ordered Mg0.5Cd0.25Zn0.25Te in I-42m, no. 121, -2% biaxial strain parallel to (001) / HSE06 / computed band-gap energy 2.42 eV
Al1 Pd5 Sb1 in P4/mmm, no. 123 / r2SCAN / partial DOS of Pd 4d states at EF per eV and Pd atom 0.090 / partial DOS of Al 3p states at EF per eV and Al atom 0.15 / partial DOS of Sb 5s states at EF per eV and Sb atom 0.019 / partial DOS of Sb 5p states at EF per eV and Sb atom 0.29